Computed values

GaMnSn (space group I4/mmm) | DFT (r2SCAN) | B_0 67 GPa